Q: What does DFT (PBEsol) give for Ni3SO6 in R3 (remark: not the ground state)?
A: The volume of the conventional unit cell (hexagonal axes) is 270.2 Å³, the number of atoms in the cell is 30 and the volume per atom is 9.007 Å³.

Q: What does r2SCAN+D3(BJ)-ATM give for Cu2InGaS4 in I-42m?
A: The volume of the conventional unit cell (16 atoms) is 313.7 Å³.

Task: estimate the DFT (PBE) result for ζ-V4C3.
Answer: volume of the conventional unit cell (hexagonal axes, 21 atoms) 206.0 Å³

Task: estimate the MACE-MPA-0 (machine-learned potential) result for La8Sb5S3 in R-3m.
Answer: volume of the conventional unit cell (hexagonal axes) 1506 Å³ and number of atoms in the cell 48

Q: What does r2SCAN+rVV10 give for U(HPO3)2 in P-3m1?
A: The volume of the conventional unit cell (Z = 1) is 149.1 Å³ and the volume per atom is 13.55 Å³.

Q: What does DFT (r2SCAN) give for Ti17TaIr18 in P4/mmm?
A: The volume of the conventional unit cell (Z = 1) is 536.4 Å³ and the volume per atom is 14.90 Å³.

Q: What does DFT (PBE) give for A15 trivanadium silicide in Pm-3n?
A: The volume of the conventional unit cell is 103.8 Å³ and the number of formula units Z is 2.

Q: What does DFT (PBEsol) give for Zn4CuPtLa2 in Amm2?
A: The volume of the conventional unit cell is 301.6 Å³, the number of atoms in the cell is 16 and the volume per atom is 18.85 Å³.

Q: What does DFT (PBEsol) give for MoNbTa2C4 in C2/m?
A: The volume of the conventional unit cell (16 atoms) is 172.3 Å³.

Task: estimate the EAM (force field) result for Co5Zr in Cmmm.
Answer: volume of the conventional unit cell (Z = 2) 150.9 Å³

Q: What does DFT (PBEsol) give for Ti2ZrHfO8 in Cm?
A: The volume of the conventional unit cell is 302.5 Å³, the number of formula units Z is 2 and the volume per atom is 12.60 Å³.

Q: What does DFT (PBEsol) give for ZnMgO2 in Cm?
A: The volume of the conventional unit cell is 189.2 Å³ and the number of atoms in the cell is 16.

Q: What does DFT (PBEsol) give for AuV3 in Cmmm?
A: The volume of the conventional unit cell (Z = 2) is 112.0 Å³ and the volume per atom is 14.01 Å³.

Task: estimate the DFT-LDA result for Hf2Ti4CN in P-3m1.
Answer: volume of the conventional unit cell 114.0 Å³ and number of atoms in the cell 8

Task: estimate the PBE+D3(BJ) result for Mg4I7Br in P3m1.
Answer: volume of the conventional unit cell (12 atoms) 392.7 Å³

Q: What does r2SCAN+SOC give for thorium dodecaboride in Fm-3m?
A: The volume of the conventional unit cell (Z = 4) is 438.5 Å³.